Simulation summary

compound & symmetry & functional & remark & result \\
\hline
Cs2AgCrI6 & Fm-3m & r2SCAN+rVV10 & - & total magnetic moment 0.00 μB/formula unit \\
Sc₅CoNi₂In₂ & P4/mbm, tetragonal & r2SCAN & - & net moment 0.00 μB per formula unit \\
ScFeAl₂ & P4/mmm, tetragonal & rMS-RPBEl & another spin order may be lower & total spin moment per formula unit 2.75 μB \\
MnPt8 & I4/mmm & HISS & - & magnetic moment per formula unit 7.95 μB \\
MnZn₂O₃ & Immm, orthorhombic & r2SCAN & - & total magnetic moment 0.00 μB/formula unit \\
Ce₃Cu₄As₄O₂ & I4/mmm, tetragonal & r2SCAN & - & total spin moment 0.00 μB per formula unit \\
Mn₂CuAl₃ & Cmmm, orthorhombic & r2SCAN & the magnetic order is undecided & net magnetic moment 0.00 μB per formula unit \\
Rb₆MnTe₄ & P6₃mc, hexagonal & r2SCAN+rVV10 & - & magnetic moment 0.00 μB per formula unit \\
Ag2HfIn & Fm-3m & r2SCAN & - & magnetic moment 0.00 μB/formula unit \\
Na₂SO₄·H₂O & Pmn2₁, orthorhombic & PBEsol & - & magnetic moment 0.00 μB per formula unit \\
CoCl₂ & P4₂/nmc, tetragonal & r2SCAN+U & - & net magnetic moment per formula unit 0.00 μB \\
TcCo & Pmma & r2SCAN & - & net magnetic moment per formula unit 0.00 μB \\
FrKMnF₅ & Pmmm, orthorhombic & M05-2X & - & net magnetic moment 0.00 μB/formula unit \\
AgInSiSe₄ & I4̄, tetragonal & r2SCAN & - & total magnetic moment per formula unit 0.00 μB \\
Lu2CrTh3O12 & Cmme & r2SCAN & - & total magnetic moment 0.00 μB per formula unit \\
Ta₂Te₅ & C2/m, monoclinic & r2SCAN+rVV10 & - & net moment 0.00 μB per formula unit \\
ErPt₂Sn & P6₃/mmc, hexagonal & r2SCAN & 4f moments left out & total magnetic moment per formula unit 0.00 μB \\
Ag₆(TeO₆)(O₂) & R3̄, rhombohedral & r2SCAN+rVV10 & - & magnetic moment 0.00 μB per formula unit \\
TiRh₆B₄ & P6̄m2, hexagonal & r2SCAN & the magnetic order is undecided & net magnetic moment per formula unit 0.54 μB \\
Fe₂CoNi & P4/mmm, tetragonal & LDA & - & net magnetic moment per formula unit 7.40 μB \\
Ta3SbO9 & Pnma & r2SCAN & - & total magnetic moment 0.00 μB per formula unit \\
Li₃Fe₃NiO₈ & R3̄m, rhombohedral & LDA+U & other calculations of this phase find no net moment & net moment per formula unit 15.0 μB \\
FeMg₂TaO₆ & Fm3̄m, cubic & LDA & another spin order may be lower & total magnetic moment per formula unit 1.01 μB \\
Na₃Li₅Fe₄O₁₂ & P1, triclinic & r2SCAN+U & the magnetic order is undecided & total magnetic moment 0.00 μB/formula unit \\